We ran r²SCAN on CaSn3Se4 (space group Pm-3m) and found that its unit cell volume is 216.8 Å³, its number of formula units Z is 1 and its volume per atom is 27.11 Å³.

We ran r²SCAN on Na6Au7Cd16 (space group Fm-3m) and found that its unit cell volume (Z = 4) is 2538 Å³.

When AgAs15O40 (space group C2, #5) is calculated with r²SCAN, the unit cell volume (Z = 2) is 1400 Å³ and the volume per atom is 12.50 Å³.

We ran PET-OMAD-S (machine-learned potential) on BaYCuSe3 (space group P2_1/m, #11) and found that its unit cell volume is 313.6 Å³ and its number of atoms in the cell is 12.

We ran PET-OMAD-S (machine-learned potential) on Mg2Cd2P2BrCl (space group C2, #5) and found that its unit cell volume (16 atoms) is 435.8 Å³ and its volume per atom is 27.24 Å³.

When Sc5Tl3 (space group P6_3/mcm, #193) is calculated with PBEsol, the unit cell volume is 372.0 Å³ and the number of atoms in the cell is 16.

When α′-Ag3In is calculated with r²SCAN-L, the unit cell volume (Z = 1) is 75.40 Å³.

We ran r²SCAN on La2PdRh (space group Pm, #6) and found that its unit cell volume (Z = 1) is 98.12 Å³.